When Hf1 O8 Ti2 Zr1 in No. 89 is calculated with SevenNet-l3i5 (machine-learned potential), the volume of the conventional unit cell is 128.7 Å³, the number of formula units Z is 1 and the volume per atom is 10.72 Å³.
We ran rev-vdW-DF2 on S3 Se7 V2 Zr3 in No. 156 and found that its volume of the conventional unit cell is 330.0 Å³, its number of atoms in the cell is 15 and its volume per atom is 22.00 Å³.
We ran r²SCAN+U+rVV10 on Br6 K1 Mn2 Tl1 in No. 15 and found that its volume of the conventional unit cell is 1317 Å³, its number of atoms in the cell is 40 and its volume per atom is 32.93 Å³.
When Ca2 Mg1 Y1 in No. 99 is calculated with WC, the volume of the conventional unit cell (Z = 1) is 132.6 Å³ and the volume per atom is 33.15 Å³.